When ZrP2O6F2 in No. 164 (scheme: MBD-FI, parts: layers) is calculated with HSE06+TS (on r²SCAN+D3's structures), the exfoliation energy in HSE06+TS is 18.7 meV/Å².